Simulation summary

PbCo2(HPO3)3 in Cm by r2SCAN+U => maximum phonon wavenumber 2553 cm-1, frequency of the highest longitudinal optical (LO) mode at the Γ point 2552 cm-1, centroid of the phonon DOS 604 cm-1, equivalent Debye temperature for the first phonon frequency moment 1160 K, largest phonon DOS gap 1339 cm-1, vibrational energy at 0 K 112.4 meV/atom